Compound & Symmetry & Method & Computed band gap [eV] & experimental value \\
\hline
aluminum(III) oxide (Al₂O₃) & R3̄c, no. 167 & HSE & 8.21 & band gap 8.7 eV (hR10, ceramic, >99% purity) \\